Calculated properties

With r2SCAN meta-GGA, we obtain for a Sc/Ga2AsSb (110) stack an interfacial energy γ of -2.60 J/m^2.